First-principles data

Fe₃CoPdNi (No. 99) was studied in EAM (force field) (remark: doubtful: it relaxed to a cell whose proportions differ from the given one's by over 8%), where its elastic constant C44 equals 107.2 GPa and its Poisson's ratio (Hill average) equals 0.350.